Calculated properties

Q: What does GFN1-xTB (tight binding) give for Si3C5 [P-43m]?
A: The volume of the unit cell is 77.22 Å³, the number of formula units Z is 1 and the volume per atom is 9.652 Å³.

Task: estimate the GGA-PBEsol result for RuBiFe2O6 [R3] (remark: not the ground state).
Answer: unit-cell volume (hexagonal axes) 331.9 Å³, number of atoms in the cell 30 and volume per atom 11.06 Å³

Task: estimate the r2SCAN meta-GGA result for W2MoNi [Fm-3m].
Answer: unit cell volume 234.1 Å³, number of atoms in the cell 16 and volume per atom 14.63 Å³

Task: estimate the r2SCAN meta-GGA result for V3Rh2Pt [Imma].
Answer: volume of the unit cell 329.3 Å³ and number of formula units Z 4

Q: What does r2SCAN+U give for Fe2RuO5 [P-3c1]?
A: The unit cell volume (48 atoms) is 491.0 Å³.

Q: What does r2SCAN meta-GGA give for LaPd2Ga [R-3m]?
A: The cell volume V (hexagonal axes) is 248.6 Å³, the number of atoms in the cell is 12 and the volume per atom is 20.72 Å³.

Q: What does r2SCAN meta-GGA give for VCo [Pm-3m]?
A: The volume of the conventional unit cell is 24.11 Å³ and the number of formula units Z is 1.

Task: estimate the GGA-PBEsol result for Mg2CdZn3O6 [P31m].
Answer: cell volume V 149.1 Å³ and number of formula units Z 1

Q: What does AM05 give for KLaTiO4 [P4/nmm]?
A: The volume of the conventional unit cell (Z = 2) is 198.3 Å³.

Task: estimate the OFR2 result for NiSn [P63/mmc].
Answer: unit-cell volume (Z = 2) 67.16 Å³

Task: estimate the r2SCAN meta-GGA result for MoFeGaC [P-3m1].
Answer: unit-cell volume (8 atoms) 95.06 Å³ and volume per atom 11.88 Å³

Task: estimate the GGA-PBE result for Li2AgSb [Cmcm].
Answer: unit cell volume (Z = 4) 331.3 Å³ and volume per atom 20.71 Å³